formula & space group & system & method & remark & defect formation energy [eV] \\
\hline
monoclinic LaO4P & - & neutral H interstitial defect (H_i), 24 atoms per supercell, pure elements as reference & LDA & doubtful: it includes the strain energy of another functional's geometry & 3.08 \\
orthorhombic MgN4ScZr2 & Imma & neutral vacancy on the N sublattice (V_N), under N-rich conditions, 8i site with fractional coordinates 0.25, 0.25, 0.5 & r2SCAN & - & 4.25 \\
monoclinic Ge5Si7 & P2 & neutral vacancy on the Si sublattice (V_Si) (site 2 of 5), Ge-rich environment, 48 atoms per supercell & r2SCAN+SOC & doubtful: it includes the strain energy of another functional's geometry & 3.52 \\
monoclinic ordered GaTeBr0.5I0.5 & Cm & neutral Te-on-I antisite (Te_I), 36 atoms per supercell, pure elements as reference & r2SCAN+D4 & - & 1.71 \\
orthorhombic Rh3Si4 & Pnma & neutral vacancy on the Si sublattice (V_Si), 4c site (0.45, 0.25, 0.98), under Si-rich conditions & r2SCAN & - & 0.93 \\
monoclinic ordered Ba1.5Sr0.5NF & Cm & neutral vacancy on the F sublattice (V_F), Wyckoff position 2a at (0.34, 0, 0.13), F-rich limit & r2SCAN & - & 6.32 \\
tetragonal Ge2MgRu2 & P4/mbm & neutral Mg-on-Ge antisite (Mg_Ge), 30 atoms per supercell, pure elements as reference & HSE06 & doubtful: it includes the strain energy of another functional's geometry & -0.04 \\
hexagonal CMoNNb & P-6m2 & neutral Nb-on-Mo antisite (Nb_Mo), 32 atoms per supercell, pure elements as reference & PET-MAD-S 1.6 (machine-learned potential) & - & -1.42 \\
orthorhombic ordered Ge0.2Si0.8O2 & F222 & neutral vacancy on the Si sublattice (V_Si), 30 atoms per supercell, pure elements as reference & MACE-MPA-0 (machine-learned potential) & - & 13.29 \\
tetragonal Ca3LaMg4 & P4/mmm & neutral Ca self-interstitial (Ca_i), 32 atoms per supercell, pure elements as reference & PET-OMAD-S (machine-learned potential) & doubtful & 2.08 \\
monoclinic ordered CdS0.4Se0.6 & C2 & neutral O interstitial defect (O_i), 40 atoms per supercell, pure elements as reference & optB88-vdW & doubtful: it includes the strain energy of another functional's geometry & -0.11 \\
tetragonal Ca2Ni4P3Zn & P-4m2 & neutral P-on-Ni antisite (P_Ni) (site 1 of 3), 30 atoms per supercell, pure elements as reference & PET-OMat-S (machine-learned potential) & - & 1.78 \\